{"formula": "Al3BPAsSb2", "sg": "Amm2", "xc": "DFT-HSE06", "cell volume [Å³]": 363.4, "number of atoms in the cell": 16}
{"formula": "GeTiO3", "sg": "P4mm", "xc": "PET-OMAD-S (machine-learned potential)", "conventional cell volume (Z = 1) [Å³]": 62.55}
{"formula": "Ca2WAl", "sg": "#51", "xc": "DFT-r2SCAN", "volume of the unit cell [Å³]": 2347, "number of atoms in the cell": 80, "volume per atom [Å³]": 29.34}
{"formula": "CoCuP", "sg": "P4/nmm", "xc": "PET-OMat-S (machine-learned potential)", "volume of the unit cell (6 atoms) [Å³]": 69.54}
{"formula": "Au3CuSb4", "sg": "P2/m", "xc": "DFT-r2SCAN", "cell volume (Z = 1) [Å³]": 181.0}
{"formula": "In3GaBN5", "sg": "#160", "xc": "DFT-PBEsol", "unit cell volume (hexagonal axes) [Å³]": 382.3, "number of formula units Z": 3}
{"formula": "Hf3Cu2In3", "sg": "#189", "xc": "DFT-r2SCAN", "volume of the unit cell (8 atoms) [Å³]": 152.6, "volume per atom [Å³]": 19.07}
{"formula": "Ga2MoO6", "sg": "P42/mnm", "xc": "WC", "volume of the conventional unit cell [Å³]": 187.2, "number of formula units Z": 2}
{"formula": "TaRh", "sg": "#123", "xc": "DFT-PBEsol", "unit cell volume (2 atoms) [Å³]": 30.92}
{"formula": "HfNb3CN2", "sg": "Imm2", "xc": "MACE-MPA-0 (machine-learned potential)", "unit cell volume (14 atoms) [Å³]": 175.6}
{"formula": "L12 MnNi3", "xc": "PET-OMat-S (machine-learned potential)", "conventional cell volume [Å³]": 44.98, "number of atoms in the cell": 4}
{"formula": "Ru2RhNiAl4", "sg": "Pmm2", "xc": "DFT-PBEsol", "unit cell volume (Z = 1) [Å³]": 102.7}
{"formula": "VIr4Zn3", "sg": "#59", "xc": "DFT-r2SCAN", "unit cell volume [Å³]": 216.8, "number of atoms in the cell": 16}
{"formula": "LiMgTlO3", "sg": "#44", "xc": "DFT (LDA)", "unit-cell volume [Å³]": 130.6, "number of formula units Z": 2}
{"formula": "BaFeP", "sg": "#129", "xc": "PET-OMat-S (machine-learned potential)", "volume of the conventional unit cell (6 atoms) [Å³]": 150.9}
{"formula": "Li2CuVS4", "sg": "#111", "xc": "DFT-PBEsol", "unit-cell volume [Å³]": 186.8, "number of atoms in the cell": 8, "volume per atom [Å³]": 23.34}
{"formula": "CaAg3Ga3", "sg": "#11", "xc": "PET-OMAD-S (machine-learned potential)", "cell volume [Å³]": 256.7, "number of atoms in the cell": 14, "volume per atom [Å³]": 18.34}
{"formula": "Zn4Al", "sg": "C2/m", "xc": "DFT-PBEsol", "volume of the conventional unit cell [Å³]": 147.3, "number of atoms in the cell": 10, "volume per atom [Å³]": 14.73}
{"formula": "GeSnC", "sg": "P3m1", "xc": "WC", "unit cell volume (6 atoms) [Å³]": 111.2, "volume per atom [Å³]": 18.53}
{"formula": "Ca2TiSnO6", "sg": "#225", "xc": "r²SCAN+rVV10", "unit-cell volume [Å³]": 484.3, "number of formula units Z": 4, "volume per atom [Å³]": 12.11}
{"formula": "Na3LiPtO4", "sg": "#8", "xc": "DFT-HSE06", "unit cell volume (18 atoms) [Å³]": 235.3}
{"formula": "Y2CoCu", "sg": "P4/mmm", "xc": "DFT-PBEsol", "remark": "not the ground state", "unit cell volume (4 atoms) [Å³]": 76.06}
{"formula": "ZrTaCSn", "sg": "#186", "xc": "DFT-r2SCAN", "unit cell volume [Å³]": 133.6, "number of formula units Z": 2, "volume per atom [Å³]": 16.70}
{"formula": "FePtB2", "sg": "#38", "xc": "PET-OMat-S (machine-learned potential)", "conventional cell volume [Å³]": 75.60, "number of formula units Z": 2}